Within r²SCAN, Ba2Ir2Sn2N in C2/m is found to have a bulk modulus B of 57 GPa. Within r2SCAN+rVV10, CsNaSe in P4/nmm is found to have a bulk modulus B of 22 GPa. Within r2SCAN+rVV10, C4H8GeO8 in P21/c is found to have a bulk modulus B of 25 GPa. BeZn2SeTe2 in P63mc was studied in MACE-MPA-0 (machine-learned potential), where its bulk modulus B equals 54 GPa.